Formula & Symmetry & Case & Functional & Result \\
\hline
BYNO & Fm$\bar{3}$m, cubic & temperature: 600, bands: hse06, doping: 21 & Boltzmann transport at a constant relaxation time (r2SCAN's bands fitted to HSE06's, with spin-orbit coupling) & Seebeck coefficient at 600 K and an electron concentration of 10²¹ cm⁻³ in the constant relaxation time approximation -143 μV K⁻¹; m*$_{cond}$ (n-type, n = 10²¹ cm⁻³, T = 600 K) 0.80 m_0; Fermi surface complexity factor at an electron concentration of 10²¹ cm⁻³ and 600 K 6.7; maximum n-type power factor at 600 K (τ = 10 fs) 73.0 μW/(cm K²); n-type PF_max (best axis, 600 K, τ = 10 fs) 73.0 μW/(cm K²); n-type power factor anisotropy at 600 K (best-axis peak over worst-axis value at the same doping) 1.0 \\
VAlSr$_{2}$O$_{6}$ & Fm$\bar{3}$m, cubic & temperature: 600, bands: hse06, doping: 21 & Boltzmann transport at a constant relaxation time (r2SCAN's bands fitted to HSE06's, with spin-orbit coupling) & Seebeck coefficient at 600 K and an electron concentration of 10²¹ cm⁻³ in the constant relaxation time approximation -190 μV K⁻¹; m*$_{cond}$ (n-type, n = 10²¹ cm⁻³, T = 600 K) 1.67 m_0; Fermi surface complexity factor at an electron concentration of 10²¹ cm⁻³ and 600 K 4.3; maximum n-type power factor at 600 K (τ = 10 fs) 61.1 μW/(cm K²); n-type PF_max (best axis, 600 K, τ = 10 fs) 61.1 μW/(cm K²); n-type power factor anisotropy at 600 K (best-axis peak over worst-axis value at the same doping) 1.0 \\
ScOCl & R-3m & temperature: 600, doping: 21 & a constant relaxation time in r2SCAN with spin-orbit coupling & Seebeck coefficient at 600 K and an electron concentration of 10²¹ cm⁻³ in the constant relaxation time approximation -117 μV K⁻¹; CRTA Seebeck coefficient α at a p-type doping level of 10²¹ cm⁻³ and 600 K 147 μV K⁻¹ \\